| compound | symmetry | method | result |
|---|---|---|---|
| hexagonal RbO | P6̄2m | WC | unit cell volume 247.5 Å³; number of atoms in the cell 12 |
| ThIrAl | Pnma | r2SCAN | unit cell volume 247.7 Å³; number of formula units Z 4; volume per atom 20.64 Å³ |
| hexagonal AuPt | P6̄m2 | rev-vdW-DF2 | unit cell volume (2 atoms) 40.73 Å³ |
| monoclinic AlB₂AsPSb | Cm | r2SCANh | unit cell volume (Z = 4) 417.9 Å³; volume per atom 17.41 Å³ |
| rhombohedral ScAuTe₂ | R3̄m | r2SCAN+rVV10 | unit cell volume (hexagonal axes, 12 atoms) 311.7 Å³ |
| orthorhombic NbCrAl | Amm2 | LDA | unit cell volume 338.4 Å³; number of atoms in the cell 24; volume per atom 14.10 Å³ |
| hexagonal Sn₂GeSi | P6̄m2 | PBEsol | unit cell volume 221.7 Å³; number of formula units Z 2 |
| BiMoS3 | P1 | r2SCAN+rVV10 | unit cell volume (Z = 14) 1586 Å³ |
| tetragonal lead selenide (PbSe) | I4/m | PBE | unit cell volume 627.0 Å³; number of atoms in the cell 16 |
| cubic Mn₂NiGa | - | r2SCAN | unit cell volume 207.0 Å³; number of formula units Z 4 |
| triclinic C₁₃H₁₄BrN₃O₂ | P1̄ | r2SCAN+rVV10 | unit cell volume (66 atoms) 643.5 Å³; volume per atom 9.750 Å³ |
| LaWO4 | I41/a | PBEsol | unit cell volume (24 atoms) 334.8 Å³ |
| Ga4As2PSb | I-4 | PET-OMat-S (machine-learned potential) | unit cell volume 391.8 Å³; number of formula units Z 2 |
| rhombohedral RbMoBr₆ | R3̄m | BEEF-vdW | unit cell volume (hexagonal axes, 24 atoms) 875.7 Å³ |
| orthorhombic HfNiSi₂ | Pmm2 | PBEsol | unit cell volume 231.6 Å³; number of formula units Z 4 |
| rhombohedral Li₂Ca₆Sc₄O₁₁ | R3m | r2SCAN | unit cell volume (hexagonal axes, Z = 3) 898.4 Å³ |
| Hf2Ni4ZnGa | P-3m1 | PET-OMat-S (machine-learned potential) | unit cell volume (8 atoms) 115.0 Å³; volume per atom 14.37 Å³ |
| orthorhombic NbCu₂ | Immm | HSE06 | unit cell volume (Z = 2) 83.06 Å³ |
| monoclinic Ca₄Au₅Ge₃ | Cm | r2SCAN | unit cell volume (24 atoms) 512.9 Å³; volume per atom 21.37 Å³ |
| tetragonal LiCaOsH₆ | I4̄m2 | r2SCAN | unit cell volume 179.1 Å³; number of formula units Z 2; volume per atom 9.950 Å³ |
| orthorhombic W₃VSi₄ | Pmmm | HSE06 | unit cell volume 110.7 Å³; number of formula units Z 1 |
| scheelite-type lithium gadolinium fluoride | - | r2SCAN | unit cell volume 296.9 Å³; number of atoms in the cell 24 |
| cubic strontium hexafluorosilicate (SrSiF₆) | Fm3̄m | r2SCAN | unit cell volume 551.0 Å³; number of formula units Z 4 |
| cubic lead nickel tungstate (Pb₂NiWO₆) | Fm3̄m | r2SCAN+U | unit cell volume (Z = 4) 503.2 Å³ |